BiGe2SbSe3Te2 (Cm) / SevenNet-0 (machine-learned potential) / unit cell volume (Z = 2): 547.8 Å³ / volume per atom: 30.43 Å³
Lu2Ru (I4/mmm) / GGA-PBEsol / volume of the conventional unit cell (6 atoms): 132.6 Å³
O4PbSi (P222_1) / MS1 / unit cell volume: 219.2 Å³ / number of atoms in the cell: 12
CaCuP2O7 (P21/c) / r²SCAN+U / unit cell volume (Z = 4): 518.3 Å³
O7SrTa2Tl2 (C2/m) / r²SCAN+rVV10 / unit cell volume (Z = 2): 355.7 Å³
BrF2NaSn (P2_1/m) / GGA-PBEsol / cell volume V (Z = 2): 204.2 Å³
Mn2SSe (C222) / PET-OMat-S (machine-learned potential) (remark: doubtful) / unit cell volume: 194.0 Å³ / number of formula units Z: 2
Ga2La4N5 (C2/m) / PET-OMat-S (machine-learned potential) / unit cell volume (Z = 2): 395.1 Å³ / volume per atom: 17.96 Å³
CdGa2MgPd4 (P4/mmm) / MACE-MPA-0 (machine-learned potential) / unit cell volume: 126.4 Å³ / number of atoms in the cell: 8
CuNiRuTa (P-1) / HSE12s / unit cell volume: 52.39 Å³ / number of atoms in the cell: 4
AsCu2O4 (I4_1/amd) / r²SCAN / unit-cell volume: 317.5 Å³ / number of formula units Z: 4 / volume per atom: 11.34 Å³
CaH2 (Fm-3m) / GGA-PBEsol / volume of the unit cell: 154.6 Å³ / number of formula units Z: 4 / volume per atom: 12.89 Å³
Cl4OOsTl (C2/m) / rVV10 / cell volume V: 311.5 Å³ / number of formula units Z: 2
BaInIrTi (F-43m) / PET-OMat-S (machine-learned potential) / unit cell volume (Z = 4): 351.9 Å³
GaInSSe2 (Cc) / optB88-vdW / cell volume: 529.2 Å³ / number of atoms in the cell: 20 / volume per atom: 26.46 Å³
barium trisulfide (BaS3) (C2/m) / GGA-PBEsol / unit cell volume: 191.5 Å³ / number of formula units Z: 2